First-principles data

| Compound | Space group | Method | Electron m* (∥ b) [m_0] | me* at 8° from a [m_0] | Electron effective mass at 8° from the normal to the ab plane [m_0] |
|---|---|---|---|---|---|
| Sr3ZnSi2 | P21/c | DFT-r2SCAN | 1.2 | 2.0 | 4.9 |